Ca2AuN in R3m, rhombohedral | r2SCAN meta-GGA | volume of the unit cell (hexagonal axes): 241.3 Å³ | number of formula units Z: 3
LaAu2GaSn in P4/nmm, tetragonal | r2SCAN meta-GGA | unit cell volume: 225.5 Å³ | number of formula units Z: 2
Rb2Al2As2O in P-1, triclinic | HSE06 hybrid DFT | unit cell volume: 170.7 Å³ | number of formula units Z: 1
SnGe2Te6 in C2/c, monoclinic | r2SCAN meta-GGA | unit cell volume: 1227 Å³ | number of atoms in the cell: 36 | volume per atom: 34.09 Å³
Ga2GeO5 in C2/c | r2SCAN meta-GGA | cell volume V (Z = 12): 1059 Å³
TiHf2NbS8 in Cmm2, orthorhombic | optB88-vdW | conventional cell volume: 517.0 Å³ | number of formula units Z: 2
antifluorite potassium polonide | r2SCAN+rVV10 | conventional cell volume (12 atoms): 570.7 Å³ | volume per atom: 47.56 Å³
bismuth(III) telluride in Fddd, orthorhombic | DFT (PBE) | volume of the conventional unit cell (Z = 16): 3084 Å³
AgBi2Se3Cl in P21/m, monoclinic | DFT (PBE) | volume of the unit cell (14 atoms): 373.0 Å³
BaSnZr2O6 in Imm2, orthorhombic | SevenNet-l3i5+D3(BJ) (machine-learned potential) | unit cell volume (Z = 2): 300.7 Å³ | volume per atom: 15.03 Å³
titanium diselenide in Fd-3m, cubic | PET-MAD-S 1.6+D3(BJ) (machine-learned potential) | volume of the conventional unit cell: 1030 Å³ | number of atoms in the cell: 48
Lu2TeS in P63/mmc, hexagonal | PET-OMat-S (machine-learned potential) | unit cell volume: 185.2 Å³ | number of formula units Z: 2
RbMnBi in P4/nmm, tetragonal | r2SCAN meta-GGA | unit cell volume (Z = 2): 203.1 Å³ | volume per atom: 33.84 Å³
MgSe2 in C2/m, monoclinic | PET-OMat-S (machine-learned potential) | cell volume (Z = 2): 151.0 Å³ | volume per atom: 25.17 Å³
Pt4SeS5Te2 in P1, triclinic | r2SCAN+D3(BJ) | unit-cell volume: 241.9 Å³ | number of formula units Z: 1 | volume per atom: 20.16 Å³
CsF2 in I4/mmm, tetragonal | r2SCAN meta-GGA | unit cell volume: 127.3 Å³ | number of atoms in the cell: 6 | volume per atom: 21.22 Å³
Pt3As2Se9 in P31m, trigonal | r2SCAN+D4 | cell volume V: 341.0 Å³ | number of formula units Z: 1 | volume per atom: 24.36 Å³
Pt2Si2S3O3 in Cm, monoclinic | r2SCAN+rVV10 | unit-cell volume (20 atoms): 327.4 Å³
BaSb2AlGaO7 in R3 | SevenNet-0 (machine-learned potential) | conventional cell volume (hexagonal axes, 36 atoms): 656.8 Å³
LaIrGe in P4/nmm, tetragonal | r2SCAN meta-GGA | unit cell volume: 133.5 Å³ | number of atoms in the cell: 6
Sc6CuC4 in Cmcm | r2SCAN meta-GGA | volume of the unit cell (44 atoms): 660.4 Å³
WMoMnB2 in Cmmm, orthorhombic | SevenNet-l3i5 (machine-learned potential) | unit cell volume: 212.5 Å³ | number of atoms in the cell: 20 | volume per atom: 10.63 Å³
ScInSe2 in R-3m, rhombohedral | r2SCAN meta-GGA | cell volume (hexagonal axes, Z = 3): 306.0 Å³ | volume per atom: 25.50 Å³
SrNiGa3 in I4mm, tetragonal | r2SCAN meta-GGA | unit cell volume (10 atoms): 191.5 Å³ | volume per atom: 19.15 Å³